Calculations on Ca(OH)2 (Pmn21) with r2SCAN+rVV10 yield a unit cell volume (10 atoms) of 102.4 Å³ and a volume per atom of 10.24 Å³.
Calculations on K2PtS2 (Immm) with r2SCAN+SOC yield a unit cell volume (10 atoms) of 241.8 Å³ and a volume per atom of 24.18 Å³.
Calculations on LuGaO3 (P63cm) with r2SCAN+rVV10 yield a unit cell volume of 351.0 Å³ and a number of formula units Z of 6.
Calculations on NaSbSSe (R3m) with PET-OMat-S (machine-learned potential) yield a unit cell volume (hexagonal axes, Z = 3) of 298.7 Å³.
With BEEF-vdW, we obtain for AgHg2BS4 (Pmn21) a unit cell volume of 351.4 Å³ and a number of atoms in the cell of 16.
Calculations on CuHg2InSe4 (I-4) with BEEF-vdW yield a unit cell volume of 461.9 Å³ and a number of atoms in the cell of 16.
Calculations on half-Heusler LiMgBi (F-43m) with HSEsol yield a unit cell volume of 301.4 Å³ and a number of atoms in the cell of 12.
With DFT-LDA, we obtain for LiCu2F4 (Fd-3m) a unit cell volume (Z = 8) of 606.2 Å³.
With DFT-LDA, we obtain for La2NiSb (Amm2) a unit cell volume (8 atoms) of 204.4 Å³.
With GGA-PBEsol, we obtain for MgZnAsBr (R3m) a unit cell volume (hexagonal axes) of 325.4 Å³ and a number of formula units Z of 3.
With r2SCAN meta-GGA, we obtain for LuHf2Pt3Sn2Bi (I-4m2) a unit cell volume of 400.0 Å³ and a number of formula units Z of 2.
Calculations on Y5Fe5In (Cmcm) with GGA-PBE yield a unit cell volume (44 atoms) of 906.4 Å³ and a volume per atom of 20.60 Å³.
With RPBE, we obtain for MgHgSe2 (P-4m2) a unit cell volume of 119.3 Å³ and a number of atoms in the cell of 4.
Calculations on Sc4InC2Pb (P-6m2) with r2SCAN meta-GGA yield a unit cell volume (8 atoms) of 149.2 Å³ and a volume per atom of 18.65 Å³.
Calculations on Cu2TiSeTe2 (Cmc21) with BEEF-vdW yield a unit cell volume (24 atoms) of 541.3 Å³.
With rMS-RPBEl, we obtain for Mo4W5 (P-3m1) a unit cell volume (Z = 1) of 141.4 Å³ and a volume per atom of 15.71 Å³.